DFT results

With r2SCAN, we obtain for Sc$_2$Ga$_3$N$_5$ [P6$_3$mc] a unit cell volume of 232.8 Å³ and a number of formula units Z of 2.